Computed values

GGA-PBEsol run on orthorhombic Sn2GeSi5 (Amm2, no. 38) finished: unit cell volume = 377.8 Å³, number of formula units Z = 2
HSEsol run on tetragonal FeMn3Al2 (P4/mmm, no. 123) finished: volume of the unit cell (6 atoms) = 86.31 Å³
r2SCAN meta-GGA run on orthorhombic Ca2AgO3 (Immm, no. 71) finished: unit cell volume (Z = 2) = 164.2 Å³
r2SCAN meta-GGA run on orthorhombic Y11Mg9Cu4 (Cmmm, no. 65) finished: unit cell volume = 1208 Å³, number of formula units Z = 2
BEEF-vdW run on cubic copper(I) fluoride (F-43m, no. 216) finished: unit cell volume = 122.0 Å³, number of formula units Z = 4
r2SCAN+rVV10 run on rhombohedral Mn2GaB6 (R-3m, no. 166) finished: unit cell volume (hexagonal axes, Z = 3) = 234.8 Å³
r2SCAN+SOC run on tetragonal Zr3RuLiZn (I4/mmm, no. 139) finished: volume of the unit cell = 433.0 Å³, number of formula units Z = 4, volume per atom = 18.04 Å³
r2SCAN meta-GGA run on trigonal Ta2TiCo9 (P-3m1, no. 164) finished: volume of the unit cell (Z = 1) = 137.8 Å³
BEEF-vdW run on tetragonal ammonium dihydrogen arsenate (I-42d, no. 122) finished: volume of the unit cell (Z = 4) = 478.1 Å³
r2SCAN meta-GGA run on monoclinic Ba2Ag2S2Se (C2/m, no. 12) finished: unit cell volume (14 atoms) = 400.1 Å³
r2SCAN meta-GGA run on Ba2CrOsO6 (P63mc) finished: cell volume (20 atoms) = 269.0 Å³, volume per atom = 13.45 Å³
GGA-PBE run on rhombohedral RuCu3 (R-3m, no. 166) finished: unit cell volume (hexagonal axes, 12 atoms) = 150.6 Å³
GGA-PBEsol run on IrSnS (P21/c) finished: volume of the conventional unit cell (12 atoms) = 222.4 Å³, volume per atom = 18.54 Å³
AM05 run on tetragonal CaPdAl (P4/nmm, no. 129) finished: unit-cell volume = 125.6 Å³, number of atoms in the cell = 6, volume per atom = 20.93 Å³
r2SCAN meta-GGA run on monoclinic Ba4CuN3 (C2/m, no. 12) finished: volume of the conventional unit cell = 441.4 Å³, number of formula units Z = 2
r2SCAN meta-GGA run on cubic Cd3ZnF8 (Pm-3m, no. 221) finished: cell volume = 148.2 Å³, number of formula units Z = 1, volume per atom = 12.35 Å³
HSE06 hybrid DFT run on tetragonal CaZnF4 (I41/a, no. 88) finished: unit cell volume (24 atoms) = 311.8 Å³
GGA-PBEsol run on trigonal V5Mo (P-3m1, no. 164) finished: unit-cell volume = 79.84 Å³, number of formula units Z = 1, volume per atom = 13.31 Å³
r2SCAN meta-GGA run on hexagonal Na3Ba3AsSb2 (P-62m, no. 189) finished: unit cell volume (9 atoms) = 305.8 Å³
HSE06 hybrid DFT run on monoclinic Y11AgNb3IO28 (P2, no. 3) finished: unit cell volume (Z = 1) = 588.3 Å³
GGA-PBEsol run on rhombohedral Ca2AuO2Cl (R-3m, no. 166) finished: volume of the conventional unit cell (hexagonal axes) = 332.4 Å³, number of atoms in the cell = 18
GGA-PBEsol run on Sc3GeS2 (Immm) finished: unit-cell volume = 217.5 Å³, number of formula units Z = 2
r2SCAN meta-GGA run on Cu2GaBSe4 (I-4) finished: unit cell volume (16 atoms) = 308.7 Å³
HSE12s run on orthorhombic La2Ni3Pd2Au2 (Fmm2, no. 42) finished: cell volume V = 636.4 Å³, number of formula units Z = 4